Simulation summary

crystal & symmetry & theory & result \\
\hline
CaY5 & Amm2 & r²SCAN & volume per atom 34 Å³/atom \\
ZrMn$_5$Ga$_7$ & No. 44 & r²SCAN & largest sphere-integrated spin magnetic moment 3.12 Bohr magnetons \\